Formula	Space group	Method	Thermal expansion at 300 K (a) [ppm/K]	Thermal expansion at 300 K (b) [ppm/K]	Thermal expansion at 300 K (c) [ppm/K]
ScTe	P6₃/mmc, No. 194	r2SCAN meta-GGA	13.5	13.5	15.2